At the r²SCAN level, LaTcO5 (I41/amd) shows a net magnetization of 0.0 μB/atom.
According to r²SCAN, Na<sub>2</sub>Sn<sub>2</sub>O<sub>3</sub> (I2<sub>1</sub>3, #199) has a net magnetization of 0.0 μB/atom.
At the r²SCAN level, ScCoNiGa (F-43m, #216) shows a net magnetization of 0.0 μB/atom.
At the LAK level, Zn<sub>2</sub>AlP<sub>5</sub> (I-4, #82) shows a net magnetization of 0.0 μB/atom.